Calculations on hexagonal B2Ni13Tb3 (P6/mmm) with r2SCAN+rVV10 (remark: 4f moments left out; the magnetic order is undecided) yield a total spin moment of 0.00 μB/formula unit. With r2SCAN+rVV10, we obtain for tetragonal magnesium cyanamide (I-42d) a total spin moment of 0.00 μB/formula unit. With r²SCAN, we obtain for orthorhombic B4NbY (Immm) a total spin moment of 0.00 μB/formula unit. Calculations on cubic AgAl4BS8 (F-43m) with r²SCAN yield a total spin moment of 0.00 μB/formula unit. Calculations on tetragonal CoN2Pb2 (I4/mmm) with GGA-PBEsol (remark: not the ground state) yield a total spin moment of 2.22 μB/formula unit. Calculations on trigonal HgPd2Se3 (P-3m1) with r²SCAN yield a total spin moment of 0.00 μB/formula unit. Calculations on Ba3Mo4Ru2P6 (I4/mmm) with GGA-PBE yield a total spin moment of 0.00 μB/formula unit. Calculations on hexagonal AlB8Mg2Ti (P6/mmm) with r²SCAN yield a total spin moment of 0.00 μB/formula unit. With r²SCAN, we obtain for monoclinic DyN2Zr3 (P2/m) (remark: 4f moments left out) a total spin moment of 0.00 μB/formula unit. With r²SCAN, we obtain for tetragonal Al5CoIr4 (P4/mmm) (remark: other calculations of this phase find no net moment) a total spin moment of 0.53 μB/formula unit. Calculations on L12 MnPd3 (Pm-3m) with LDA (remark: other calculations of this phase find no net moment) yield a total spin moment of 4.45 μB/formula unit. With PBE+U, we obtain for CsTl2FeF5 (P4/mbm) (remark: another spin order may be lower) a total spin moment of 4.00 μB/formula unit. With r2SCAN+rVV10, we obtain for orthorhombic CeCuEuSe2Te (Cmcm) a total spin moment of 8.00 μB/formula unit. With r²SCAN, we obtain for TaNbWMo (F-43m) a total spin moment of 0.00 μB/formula unit. With r²SCAN, we obtain for orthorhombic AsInSeZn (Pmn2_1) a total spin moment of 0.00 μB/formula unit. Calculations on trigonal BaNaO4P (P3m1) with r²SCAN yield a total spin moment of 0.00 μB/formula unit. With r2SCAN+rVV10, we obtain for Pd5AlI2 (I4/mmm) a total spin moment of 0.00 μB/formula unit. Calculations on orthorhombic CdSe4SnSr (Ama2) with r2SCAN+rVV10 yield a total spin moment of 0.00 μB/formula unit. With rev-vdW-DF2, we obtain for NaBaBO3 (C2/m) a total spin moment of 0.00 μB/formula unit. Calculations on MnHgSSe (P3m1) with LDA (remark: not the ground state) yield a total spin moment of 4.92 μB/formula unit. Calculations on orthorhombic Cd2O5Sc2 (Pbam) with r2SCAN+rVV10 yield a total spin moment of 0.00 μB/formula unit. With r2SCAN+rVV10, we obtain for NiFeTe2 (P-4m2) a total spin moment of 0.00 μB/formula unit. Calculations on tetragonal AlCoPtRu2 (I4mm) with GGA-PBEsol (remark: doubtful; another spin order may be lower) yield a total spin moment of 1.77 μB/formula unit. Calculations on YSbSiO6 (P312) with r²SCAN yield a total spin moment of 0.00 μB/formula unit. Calculations on tetragonal Cl5Cs6I (P4/mmm) with r2SCAN+rVV10 yield a total spin moment of 0.00 μB/formula unit. Calculations on Zn3Al2Te6 (P1) with HSEsol yield a total spin moment of 0.00 μB/formula unit. With r²SCAN, we obtain for orthorhombic cesium hydroxide (Cmc2_1) a total spin moment of 0.00 μB/formula unit. With r²SCAN, we obtain for monoclinic Al13Fe4 a total spin moment of 0.00 μB/formula unit. Calculations on monoclinic Br2O2Pb (C2/m) with r2SCAN+rVV10 yield a total spin moment of 0.00 μB/formula unit. With r2SCAN+SOC, we obtain for orthorhombic NbS8Ta2V (Pmm2) (remark: another spin order may be lower) a total spin moment of 1.78 μB/formula unit. With r²SCAN, we obtain for dolomite calcium magnesium carbonate (R-3) a total spin moment of 0.00 μB/formula unit. Calculations on orthorhombic iron(II) fluoride (Pbca) with r2SCAN+U yield a total spin moment of 0.00 μB/formula unit.